First-principles data

formula & symmetry & method & result \\
\hline
ZrOSe & R-3m & r2SCAN+rVV10 & unit cell volume (hexagonal axes, 18 atoms) 323.8 Å³ \\
Na2CaMgAs2 & P-4m2 & N12 & unit cell volume 150.3 Å³; number of atoms in the cell 6 \\
Hf2Ti2Al3 & P6/mmm & DFT (LDA) & unit cell volume 117.5 Å³; number of formula units Z 1; volume per atom 16.78 Å³ \\
Cd5S2Se2Te & I-4m2 & hybrid DFT (HSE06) & cell volume 573.6 Å³; number of atoms in the cell 20 \\
Hf$_{3}$C$_{2}$ & R3m & DFT-PBE & unit cell volume (hexagonal axes) 225.9 Å³; number of atoms in the cell 15; volume per atom 15.06 Å³ \\
CuLuSe$_{2}$ & P3m1 & HSEsol & volume of the unit cell 102.3 Å³; number of atoms in the cell 4; volume per atom 25.58 Å³ \\
Bi$_{2}$Se$_{3}$ (bismuth selenide) & P$\bar{3}$m1 & rev-vdW-DF2 & unit cell volume 149.0 Å³; number of formula units Z 1; volume per atom 29.79 Å³ \\
CoPdGe$_{2}$ & P2$_{1}$ & DFT-PBE & unit-cell volume 119.4 Å³; number of formula units Z 2 \\